Simulation summary

BaCa2PdO5 [Immm, no. 71] was studied in r2SCAN + SOC (remark: The undoped crystal's own electrons and holes change the coefficient by 10 μV/K or more up to 10²⁰ per cm³ at 300 K, up to 10²¹ at 600 K and up to 10²¹ at 900 K, and the second set's often at heavier doping and lower temperature too. Those values, of which some even have their sign reversed, hang on the overlap, and on giving electrons and holes the same relaxation time. r2SCAN can close a real gap. HSE06 gives these bands a gap of 1.29 eV), where its intrinsic c-axis thermopower at room temperature equals -109 μV K⁻¹, its intrinsic c-axis thermopower at 600 K equals -90 μV K⁻¹ and its intrinsic c-axis thermopower at 900 K equals -41 μV K⁻¹. MnRuGa6 [Cmmm, no. 65] was studied in DFT (r2SCAN), where its total magnetic moment per atom equals 0.00 Bohr magnetons per atom. Within r2SCAN+rVV10, KBa2BiI2 [R-3m] is found to have a shear elastic modulus of 10 GPa and a modulus of elasticity in tension of 25 GPa. C8H20AuClN4O2 [C2/c] was studied in r2SCAN+rVV10, where its energy separation ΔE to the next valence band equals 0.00 eV.